Compound; Symmetry; Functional; Result
Ta3W3Mo2; Immm; r²SCAN; "principal component of the electric field gradient at the molybdenum site 1.44 ×10²¹ V/m²; η of the EFG at Mo 0.79; size of the Mo NMR quadrupolar coupling CQ 0.764 MHz; highest ν_NQR(Mo) 0.209 MHz"
NiCu2Al4; I4/mmm; r²SCAN; "principal component of the electric field gradient at the nickel site -1.62 ×10²¹ V/m²; η of the EFG at Ni 0.00; size of the Ni NMR quadrupolar coupling CQ 6.36 MHz; highest ν_NQR(Ni) 3.18 MHz; principal component of the electric field gradient at the copper site -2.18 ×10²¹ V/m²; η of the EFG at Cu 0.72"
ordered Cs0.25Rb0.75H; I4/mmm; r2SCAN+rVV10; "principal component of the electric field gradient at the cesium site 3.47 ×10²¹ V/m²; η of the EFG at Cs 0.00; size of the Cs NMR quadrupolar coupling CQ 0.288 MHz; highest ν_NQR(Cs) 0.062 MHz"
Nb2V4Zn3N3; C2/c; r²SCAN; "principal component of the electric field gradient at the niobium site 2.00 ×10²¹ V/m²; η of the EFG at Nb 0.22; size of the Nb NMR quadrupolar coupling CQ 15.5 MHz; highest ν_NQR(Nb) 2.57 MHz"
Ba4LaRu3O12; Cm; r²SCAN; "principal component of the electric field gradient at the lanthanum site -8.46 ×10²¹ V/m²; η of the EFG at La 0.29; size of the La NMR quadrupolar coupling CQ 42.2 MHz; highest ν_NQR(La) 8.96 MHz"
Sr2AgGa3Al4; P-4m2; r²SCAN; "principal component of the electric field gradient at the strontium site -1.97 ×10²¹ V/m²; η of the EFG at Sr 0.74; size of the Sr NMR quadrupolar coupling CQ 14.6 MHz; highest ν_NQR(Sr) 2.31 MHz; principal component of the electric field gradient at the silver site -6.60 ×10²¹ V/m²; η of the EFG at Ag 0.00"
Hf2Ni2Pt; P4/mbm; r²SCAN; "principal component of the electric field gradient at the hafnium site 6.39 ×10²¹ V/m²; size of the Hf NMR quadrupolar coupling CQ 520 MHz; highest ν_NQR(Hf) 103 MHz; principal component of the electric field gradient at the nickel site 9.13 ×10²¹ V/m²; η of the EFG at Ni 0.13"
TaFeRuPt; Pmmm; r²SCAN; "principal component of the electric field gradient at the ruthenium site -4.94 ×10²¹ V/m²; η of the EFG at Ru 0.95; size of the Ru NMR quadrupolar coupling CQ 55.0 MHz; highest ν_NQR(Ru) 14.7 MHz"
CsKFe2I8; C2/m; r2SCAN+U+rVV10; "principal component of the electric field gradient at the cesium site -5.78 ×10²¹ V/m²; η of the EFG at Cs 0.04; size of the Cs NMR quadrupolar coupling CQ 0.479 MHz; highest ν_NQR(Cs) 0.103 MHz; principal component of the electric field gradient at the potassium site 1.69 ×10²¹ V/m²; η of the EFG at K 0.75"
La2PdGe; P21/m; r²SCAN; "principal component of the electric field gradient at the palladium site 15.9 ×10²¹ V/m²; η of the EFG at Pd 0.11; size of the Pd NMR quadrupolar coupling CQ 254 MHz; highest ν_NQR(Pd) 75.9 MHz; principal component of the electric field gradient at the germanium site 3.28 ×10²¹ V/m²; η of the EFG at Ge 0.66"
ordered TlI0.8Cl0.2; I4; r2SCAN+rVV10; "principal component of the electric field gradient at the iodine site 2.80 ×10²¹ V/m²; η of the EFG at I 0.81; size of the I NMR quadrupolar coupling CQ 46.5 MHz; highest ν_NQR(I) 12.7 MHz; principal component of the electric field gradient at the chlorine site 0.32 ×10²¹ V/m²; η of the EFG at Cl 0.00"
Cs4PaU3O12; Im-3m; r2SCAN+U; "principal component of the electric field gradient at the cesium site 1.32 ×10²¹ V/m²; η of the EFG at Cs 0.00; size of the Cs NMR quadrupolar coupling CQ 0.110 MHz; highest ν_NQR(Cs) 0.024 MHz; principal component of the electric field gradient at the protactinium site 0.00 ×10²¹ V/m²"
C9H6Cl2N2S; P21/c; r2SCAN+rVV10; "principal component of the electric field gradient at the sulfur site 17.4 ×10²¹ V/m²; η of the EFG at S 0.75; size of the S NMR quadrupolar coupling CQ 29.2 MHz; highest ν_NQR(S) 15.9 MHz"
Yb2Pd2In; P4/mbm; r²SCAN; "principal component of the electric field gradient at the palladium site 9.63 ×10²¹ V/m²; η of the EFG at Pd 0.22; size of the Pd NMR quadrupolar coupling CQ 154 MHz; highest ν_NQR(Pd) 45.6 MHz; principal component of the electric field gradient at the indium site 9.21 ×10²¹ V/m²; η of the EFG at In 0.00"
Mg2Au2Zn; P4/mbm; r²SCAN; "principal component of the electric field gradient at the magnesium site 1.31 ×10²¹ V/m²; η of the EFG at Mg 0.37; size of the Mg NMR quadrupolar coupling CQ 6.32 MHz; highest ν_NQR(Mg) 1.85 MHz; principal component of the electric field gradient at the zinc site 8.12 ×10²¹ V/m²; η of the EFG at Zn 0.00"
Ir3Si2; P-3m1; r²SCAN; "principal component of the electric field gradient at the silicon site 2.37 ×10²¹ V/m²; η of the EFG at Si 0.00"